We ran r2SCAN+rVV10 on K2UPu2Se6 [C2/m] and found that its hole mass along the b-axis is 0.81 m0 and its hole effective mass along the a axis is 1.2 m0.
When C18H10F8 [P-1] is calculated with r2SCAN+rVV10, the ΔE_hull is 262 meV/atom, the cohesive energy per atom is 5.20 eV/atom and the ρ is 1.73 g/cm^3.
We ran r2SCAN+rVV10 on Zn2MgCs2S4 [C2/m] and found that its principal component of the electric field gradient at the cesium site is -9.78 ×10²¹ V/m², its Cs quadrupolar asymmetry parameter ηQ is 0.35, its abs(CQ) for Cs is 0.811 MHz, its highest Cs NQR frequency is 0.172 MHz, its principal component of the electric field gradient at the magnesium site is 2.50 ×10²¹ V/m² and its Mg quadrupolar asymmetry parameter ηQ is 0.16.
When NiMnSi [Pnma] is calculated with r2SCAN meta-GGA, the bulk modulus B0 is 157 GPa.